First-principles data

Task: estimate the r2SCAN + spin-orbit coupling result for electrons in BaGaAlO4 (space group C2).
Answer: Seebeck coefficient at 600 K (doping 1e+18 per cm³) -475 μV/K, Seebeck coefficient at 600 K (doping 1e+19 per cm³) -280 μV/K and Seebeck coefficient at 600 K (doping 1e+20 per cm³) -111 μV/K

Q: What does r2SCAN + spin-orbit coupling give for free holes in Hg2CdS3 (space group No. 9) (remark: The undoped crystal's own electrons and holes change the coefficient by 10 μV/K or more up to 10¹⁹ per cm³ at 600 K and up to 10¹⁹ at 900 K, and the second set's often at heavier doping and lower temperature too. Those values, of which some even have their sign reversed, hang on the gap, and on giving electrons and holes the same relaxation time. r2SCAN usually makes a gap too narrow. HSE06 gives these bands a gap of 0.94 eV)?
A: The Seebeck coefficient at 600 K (doping 1e+18 per cm³) is 13 μV/K, the Seebeck coefficient at 600 K (doping 1e+19 per cm³) is 445 μV/K, the Seebeck coefficient at 600 K (doping 1e+20 per cm³) is 275 μV/K and the Seebeck coefficient at 600 K (doping 1e+21 per cm³) is 105 μV/K.

Q: What does r2SCAN + spin-orbit coupling give for free holes in TiO(SO4) (space group No. 62)?
A: The Seebeck coefficient at 600 K (doping 1e+18 per cm³) is 738 μV/K, the Seebeck coefficient at 600 K (doping 1e+19 per cm³) is 539 μV/K, the Seebeck coefficient at 600 K (doping 1e+20 per cm³) is 340 μV/K and the Seebeck coefficient at 600 K (doping 1e+21 per cm³) is 137 μV/K.

Q: What does r2SCAN + spin-orbit coupling give for holes in BaP4Te2 (space group Pnma) (remark: The undoped crystal's own electrons and holes change the coefficient by 10 μV/K or more up to 10¹⁸ per cm³ at 900 K, and the second set's often at heavier doping and lower temperature too. Those values hang on the gap, and on giving electrons and holes the same relaxation time. r2SCAN usually makes a gap too narrow. HSE06 gives these bands a gap of 1.64 eV)?
A: The Seebeck coefficient at 600 K (doping 1e+18 per cm³) is 654 μV/K, the Seebeck coefficient at 600 K (doping 1e+19 per cm³) is 456 μV/K, the Seebeck coefficient at 600 K (doping 1e+20 per cm³) is 259 μV/K and the Seebeck coefficient at 600 K (doping 1e+21 per cm³) is 72 μV/K.

Task: estimate the r2SCAN + spin-orbit coupling result for electron carriers in Ag2BeSnTe4 (space group No. 121) (remark: The undoped crystal's own electrons and holes change the coefficient by 10 μV/K or more up to 10²⁰ per cm³ at 300 K, up to 10²⁰ at 600 K and up to 10²⁰ at 900 K, and the second set's often at heavier doping and lower temperature too. Those values hang on the overlap, and on giving electrons and holes the same relaxation time. r2SCAN can close a real gap).
Answer: Seebeck coefficient at 600 K (doping 1e+18 per cm³) -10 μV/K, Seebeck coefficient at 600 K (doping 1e+19 per cm³) -14 μV/K, Seebeck coefficient at 600 K (doping 1e+20 per cm³) -50 μV/K and Seebeck coefficient at 600 K (doping 1e+21 per cm³) -59 μV/K

Task: estimate the r2SCAN + spin-orbit coupling result for free holes in PbSb2O6-type SrSb2O6 (remark: The holes are so heavy that they may hop rather than move in bands, which the calculation assumes).
Answer: Seebeck coefficient at 600 K (doping 1e+18 per cm³) 847 μV/K, Seebeck coefficient at 600 K (doping 1e+19 per cm³) 649 μV/K, Seebeck coefficient at 600 K (doping 1e+20 per cm³) 451 μV/K and Seebeck coefficient at 600 K (doping 1e+21 per cm³) 255 μV/K

Q: What does r2SCAN + spin-orbit coupling give for electrons in Na6WP4 (space group P63mc) (remark: The undoped crystal's own electrons and holes change the coefficient by 10 μV/K or more up to 10¹⁸ per cm³ at 900 K, and the second set's often at heavier doping and lower temperature too. Those values hang on the gap, and on giving electrons and holes the same relaxation time. r2SCAN usually makes a gap too narrow. HSE06 gives these bands a gap of 1.80 eV)?
A: The Seebeck coefficient at 600 K (doping 1e+18 per cm³) is -720 μV/K, the Seebeck coefficient at 600 K (doping 1e+19 per cm³) is -522 μV/K, the Seebeck coefficient at 600 K (doping 1e+20 per cm³) is -325 μV/K and the Seebeck coefficient at 600 K (doping 1e+21 per cm³) is -136 μV/K.

Task: estimate the r2SCAN + spin-orbit coupling result for free holes in K4P3 (space group No. 63) (remark: The undoped crystal's own electrons and holes change the coefficient by 10 μV/K or more up to 10²¹ per cm³ at 300 K, up to 10²¹ at 600 K and up to 10²¹ at 900 K, and the second set's often at heavier doping and lower temperature too. Those values, of which some even have their sign reversed, hang on the overlap, and on giving electrons and holes the same relaxation time. r2SCAN can close a real gap. HSE06 gives these bands no gap).
Answer: Seebeck coefficient at 600 K (doping 1e+20 per cm³) 2 μV/K and Seebeck coefficient at 600 K (doping 1e+21 per cm³) -2 μV/K

Task: estimate the r2SCAN + spin-orbit coupling result for electron carriers in zinc blende AlP.
Answer: Seebeck coefficient at 600 K (doping 1e+18 per cm³) -550 μV/K, Seebeck coefficient at 600 K (doping 1e+19 per cm³) -353 μV/K, Seebeck coefficient at 600 K (doping 1e+20 per cm³) -170 μV/K and Seebeck coefficient at 600 K (doping 1e+21 per cm³) -56 μV/K

Task: estimate the HSE06 + spin-orbit coupling result for free holes in Li2ZnSn (space group No. 225).
Answer: Seebeck coefficient at 600 K (doping 1e+18 per cm³) 3 μV/K, Seebeck coefficient at 600 K (doping 1e+19 per cm³) 3 μV/K, Seebeck coefficient at 600 K (doping 1e+20 per cm³) 3 μV/K and Seebeck coefficient at 600 K (doping 1e+21 per cm³) 3 μV/K

Task: estimate the HSE06 + spin-orbit coupling result for free holes in SrHCl (space group No. 129) (remark: The holes are so heavy that they may hop rather than move in bands, which the calculation assumes).
Answer: Seebeck coefficient at 600 K (doping 1e+18 per cm³) 816 μV/K, Seebeck coefficient at 600 K (doping 1e+19 per cm³) 618 μV/K, Seebeck coefficient at 600 K (doping 1e+20 per cm³) 419 μV/K and Seebeck coefficient at 600 K (doping 1e+21 per cm³) 217 μV/K

Task: estimate the HSE06 + spin-orbit coupling result for free holes in AgZnAlF6 (space group No. 163) (remark: The holes are so heavy that they may hop rather than move in bands, which the calculation assumes).
Answer: Seebeck coefficient at 600 K (doping 1e+18 per cm³) 848 μV/K, Seebeck coefficient at 600 K (doping 1e+19 per cm³) 650 μV/K, Seebeck coefficient at 600 K (doping 1e+20 per cm³) 451 μV/K and Seebeck coefficient at 600 K (doping 1e+21 per cm³) 252 μV/K

Q: What does r2SCAN + spin-orbit coupling give for free holes in Sr3W2O9 (space group No. 15)?
A: The Seebeck coefficient at 600 K (doping 1e+18 per cm³) is 787 μV/K, the Seebeck coefficient at 600 K (doping 1e+19 per cm³) is 588 μV/K, the Seebeck coefficient at 600 K (doping 1e+20 per cm³) is 390 μV/K and the Seebeck coefficient at 600 K (doping 1e+21 per cm³) is 193 μV/K.

Task: estimate the r2SCAN + spin-orbit coupling result for holes in BiGaSe3 (space group Ama2) (remark: The undoped crystal's own electrons and holes change the coefficient by 10 μV/K or more up to 10¹⁸ per cm³ at 900 K, and the second set's often at heavier doping and lower temperature too. Those values hang on the gap, and on giving electrons and holes the same relaxation time. r2SCAN usually makes a gap too narrow. HSE06 gives these bands a gap of 1.48 eV).
Answer: Seebeck coefficient at 600 K (doping 1e+18 per cm³) 697 μV/K, Seebeck coefficient at 600 K (doping 1e+19 per cm³) 499 μV/K, Seebeck coefficient at 600 K (doping 1e+20 per cm³) 305 μV/K and Seebeck coefficient at 600 K (doping 1e+21 per cm³) 126 μV/K

Q: What does r2SCAN + spin-orbit coupling give for electron carriers in CaPtP (space group No. 26) (remark: The undoped crystal's own electrons and holes change the coefficient by 10 μV/K or more up to 10²⁰ per cm³ at 300 K, up to 10²⁰ at 600 K and up to 10²¹ at 900 K, and the second set's often at heavier doping and lower temperature too. Those values hang on the overlap, and on giving electrons and holes the same relaxation time. r2SCAN can close a real gap. HSE06 gives these bands no gap)?
A: The Seebeck coefficient at 600 K (doping 1e+18 per cm³) is -33 μV/K, the Seebeck coefficient at 600 K (doping 1e+19 per cm³) is -35 μV/K, the Seebeck coefficient at 600 K (doping 1e+20 per cm³) is -54 μV/K and the Seebeck coefficient at 600 K (doping 1e+21 per cm³) is -86 μV/K.

Task: estimate the HSE06 + spin-orbit coupling result for electron carriers in CoPS (space group No. 61).
Answer: Seebeck coefficient at 600 K (doping 1e+18 per cm³) -707 μV/K, Seebeck coefficient at 600 K (doping 1e+19 per cm³) -509 μV/K, Seebeck coefficient at 600 K (doping 1e+20 per cm³) -320 μV/K and Seebeck coefficient at 600 K (doping 1e+21 per cm³) -175 μV/K